Calculated properties

| Compound | Space group | Case | experimental value | Functional | Harmonic heat capacity at 298 K by r2SCAN [J/(mol K)] |
|---|---|---|---|---|---|
| Y3AlN | #221 | - | - | r2SCAN, harmonic, at constant volume | 112.5 |
| zinc oxide (ZnO) | - | - | heat capacity 40.25 J/(mol K) (zincite, 298 K) | r2SCAN, harmonic, at constant volume | 39.8 |
| lithium barium fluoride (LiBaF3) | #221 | - | - | r2SCAN, harmonic, at constant volume | 109.0 |
| lithium aluminate (LiAlO2) | #115 | element: Li | LiAlO2 (phase not stated): heat capacity 67.44 J/(mol K) (295.98 K) | r2SCAN, harmonic, at constant volume | 64.4 |
| tantalum hemicarbide (Ta2C) | #186 | - | Ta2C (P-3m1): heat capacity 14.6 cal/(mol K) | r2SCAN, harmonic, at constant volume | 59.4 |
| Sc6O5 | C2/m | - | - | r2SCAN, harmonic, at constant volume | 228 |
| tin monosulfide (SnS) | #62 | - | heat capacity 49.25 J/(mol K) (298 K) | r2SCAN+rVV10, harmonic, at constant volume | 47.2 |
| yttrium pyrogermanate (Y2Ge2O7) | #96 | - | - | r2SCAN, harmonic, at constant volume | 205 |
| Sr3Ge2O7 | #14 | - | - | r2SCAN+rVV10, harmonic, at constant volume | 235 |
| NbPt6Ga | P4/mmm | - | - | r2SCAN, harmonic, at constant volume | 193.6 |
| Mn8FeGe7N16 | P-4 | - | - | r2SCAN, harmonic, at constant volume | 582 |
| Cs2Mo3Te4 | #221 | - | - | r2SCAN, harmonic, at constant volume | 214.2 |
| half-Heusler MnPtSn | #216 | - | - | r2SCAN, harmonic, at constant volume | 72.0 |
| Ni4BeSi | P4/mmm | - | - | r2SCAN, harmonic, at constant volume | 127.8 |
| GdNi3Al9 | #155 | - | - | r2SCAN, harmonic, at constant volume | 285 |
| BeB2O4 | #7 | - | - | r2SCAN, harmonic, at constant volume | 78.4 |
| Tb4C2N | R-3m | element: C | - | r2SCAN+rVV10, harmonic, at constant volume | 150.5 |
| CaPtH6 | F-43m | - | - | r2SCAN, harmonic, at constant volume | 88.0 |
| Er3GaTe2 | #71 | - | - | r2SCAN+rVV10, harmonic, at constant volume | 145.8 |
| Ni4AlSi3 | Pm | - | - | r2SCAN, harmonic, at constant volume | 173.6 |
| Ba2GaSn3 | #156 | element: Ga | - | r2SCAN, harmonic, at constant volume | 146.4 |
| YB4 | P4/mbm | element: Y | - | r2SCAN, harmonic, at constant volume | 71.0 |
| GaAsSe | #6 | - | - | r2SCAN, harmonic, at constant volume | 70.5 |
| ScCu4Al | #65 | element: Sc | - | r2SCAN, harmonic, at constant volume | 138.6 |